First-principles data

Calculations on intermetallic MnZn6Ga6 in C2/m with DFT (PBEsol) yield a conventional cell volume of 398.0 Å³ and a number of atoms in the cell of 26. With r2SCAN meta-GGA, we obtain for intermetallic Pd3Cu2In in Cmmm a conventional cell volume of 349.2 Å³ and a number of formula units Z of 4. Calculations on the aluminum molybdenum oxide AlMo3O6 in R32 with r2SCAN meta-GGA yield a conventional cell volume (hexagonal axes) of 2400 Å³ and a number of formula units Z of 24. Calculations on ScNiGa2 in Cmcm with DFT (PBEsol) yield a conventional cell volume (16 atoms) of 240.7 Å³. Calculations on intermetallic NbTa5W3 in Imm2 with MACE-MPA-0 (machine-learned potential) yield a conventional cell volume of 314.3 Å³, a number of atoms in the cell of 18 and a volume per atom of 17.46 Å³. Calculations on Al2Pd3 in I4/mmm with PET-OMat-S (machine-learned potential) yield a conventional cell volume of 146.8 Å³ and a number of atoms in the cell of 10. Calculations on cubic Na2S with DFT-LDA yield a conventional cell volume of 260.1 Å³, a number of formula units Z of 4 and a volume per atom of 21.68 Å³. With r²SCAN+rVV10, we obtain for AmCl3·6H2O in P2/c a conventional cell volume (44 atoms) of 487.5 Å³ and a volume per atom of 11.08 Å³. With r2SCAN meta-GGA, we obtain for the zinc scandium oxide ZnScO2 in R-3m a conventional cell volume (hexagonal axes) of 292.1 Å³ and a number of atoms in the cell of 24. Calculations on intermetallic Pt3Rh in Pm-3m with DFT (PBEsol) yield a conventional cell volume (4 atoms) of 58.59 Å³. With r2SCAN meta-GGA, we obtain for intermetallic Mg14InBi in P-6m2 a conventional cell volume of 366.9 Å³ and a number of atoms in the cell of 16. Calculations on the lanthanum scandium titanium oxide La2ScTiO6 in P4/mmm with DFT (PBE) yield a conventional cell volume of 129.6 Å³ and a number of atoms in the cell of 10. Calculations on SiO2 in P-3m1 with rVV10 yield a conventional cell volume of 29.07 Å³ and a number of formula units Z of 1. Calculations on the sodium zinc mercury hydride Na2ZnHgH6 in Fm-3m with r2SCAN meta-GGA yield a conventional cell volume of 441.4 Å³ and a number of formula units Z of 4. With SevenNet-l3i5 (machine-learned potential), we obtain for intermetallic Mo3Co3Ni2 in Pmm2 a conventional cell volume (Z = 1) of 101.8 Å³ and a volume per atom of 12.72 Å³. Calculations on intermetallic Nb12MoW3 in I4/mmm with r2SCAN meta-GGA yield a conventional cell volume of 554.2 Å³ and a number of formula units Z of 2.